monoclinic AgSb₂Se₃Cl (C2/m, No. 12) / r2SCAN+rVV10 / volume of the unit cell: 730.5 Å³ / number of formula units Z: 4 / volume per atom: 26.09 Å³
Li3PdGe (P63mc) / r2SCAN+rVV10 / unit cell volume (Z = 4): 293.4 Å³ / volume per atom: 14.67 Å³
La2Ni5Cu12 (R-3m) / r²SCAN / unit cell volume (hexagonal axes, 57 atoms): 773.5 Å³
orthorhombic YGeBi (Cmcm, No. 63) / PBEsol+U+D3(BJ) / volume of the conventional unit cell (12 atoms): 283.4 Å³
CaLuAlSi2 (Pnma) / r²SCAN / cell volume: 399.2 Å³ / number of atoms in the cell: 20 / volume per atom: 19.96 Å³
MgAgAs-type LuAuSn / r²SCAN / volume of the conventional unit cell (Z = 4): 288.4 Å³ / volume per atom: 24.03 Å³
tetragonal TaW₂Ga (P4/mmm, No. 123) / WC / volume of the conventional unit cell: 63.91 Å³ / number of formula units Z: 1
tetragonal Ca₂Bi (I4/mmm, No. 139) / PET-MAD-S 1.6 (machine-learned potential) / volume of the conventional unit cell (Z = 4): 394.5 Å³
orthorhombic HfTi₂Fe₃Al₆ (Imm2, No. 44) / r²SCAN / volume of the unit cell (24 atoms): 330.1 Å³
orthorhombic La₂CuAuZn₄SnGe (Amm2, No. 38) / BEEF-vdW / unit-cell volume (Z = 2): 426.0 Å³
hexagonal Ta₆As₅P (P-62m, No. 189) / r²SCAN / unit cell volume: 205.2 Å³ / number of formula units Z: 1
rhombohedral BeCdZn₂Se₄ (R3m, No. 160) / PBEsol+U / cell volume (hexagonal axes): 527.2 Å³ / number of formula units Z: 3
trigonal GeSi₂ (P3m1, No. 156) / PBE / cell volume: 128.4 Å³ / number of atoms in the cell: 6 / volume per atom: 21.40 Å³
Sr2CaAu4Ga3 (P-4m2) / r²SCAN / unit-cell volume: 232.1 Å³ / number of formula units Z: 1 / volume per atom: 23.21 Å³
PtGaAgZn (P4mm) / HSE03+SOC / cell volume V: 65.22 Å³ / number of formula units Z: 1 / volume per atom: 16.31 Å³
orthorhombic BeAg₂GeSe₄ (Aem2, No. 39) / PBEsol / cell volume: 727.9 Å³ / number of formula units Z: 4
orthorhombic Sr₃Ga₂O₆ (Cmce, No. 64) / r²SCAN / conventional cell volume: 683.8 Å³ / number of atoms in the cell: 44 / volume per atom: 15.54 Å³
orthorhombic SrPdSb₂ (Cmcm, No. 63) / r2SCAN+rVV10 / conventional cell volume (16 atoms): 425.3 Å³
TiCuAl2 (R3m) / PBE / unit cell volume (hexagonal axes, 12 atoms): 184.3 Å³
tetragonal RuCuAl₂ (P4/mmm, No. 123) / HSEsol / cell volume V: 51.58 Å³ / number of atoms in the cell: 4 / volume per atom: 12.89 Å³
monoclinic In₅GaN₆ (Cm, No. 8) / PBEsol / volume of the unit cell: 352.3 Å³ / number of formula units Z: 2
CsCeNb2O7 (P4/mmm) / r2SCAN+U / unit-cell volume: 172.0 Å³ / number of formula units Z: 1
trigonal CaLa₃Al₈ (P3m1, No. 156) / r²SCAN / unit-cell volume: 266.4 Å³ / number of atoms in the cell: 12
trigonal TaC (P3m1, No. 156) / PET-OMAD-S (machine-learned potential) / unit cell volume (20 atoms): 275.2 Å³
orthorhombic InAl₃N₄ (Amm2, No. 38) / LDA / conventional cell volume: 182.0 Å³ / number of formula units Z: 2
TlSbF6 (R-3) / MS1 / unit-cell volume (hexagonal axes, 24 atoms): 409.2 Å³ / volume per atom: 17.05 Å³
cubic RuPt (Pm-3m, No. 221) / mBEEF / unit cell volume: 28.59 Å³ / number of formula units Z: 1 / volume per atom: 14.29 Å³
ZnMn2(PO4)2 (C2/c) / r2SCAN+U / cell volume V (104 atoms): 1206 Å³
NiCu (Cmmm) / PBE / unit cell volume (4 atoms): 45.66 Å³ / volume per atom: 11.42 Å³
cubic NbRu₂In (Fm-3m, No. 225) / LDA / conventional cell volume: 245.0 Å³ / number of atoms in the cell: 16
cubic CsRb₂As (Fm-3m, No. 225) / PBEsol / volume of the unit cell: 602.4 Å³ / number of formula units Z: 4 / volume per atom: 37.65 Å³
orthorhombic InGa₃P₃As (Amm2, No. 38) / r2SCAN+D3(BJ)-ATM / unit cell volume: 351.4 Å³ / number of formula units Z: 2